{"formula": "Cu-Pd-Ni-Sn compound CuPdNiSn", "sg": "F-43m, #216", "xc": "PET-OMat-S (machine-learned potential)", "cell volume (Z = 4) [Å³]": 234.5}
{"formula": "Ag7Te3Se", "sg": "Cm, #8", "xc": "r2SCAN+rVV10", "cell volume [Å³]": 529.8, "number of formula units Z": 2}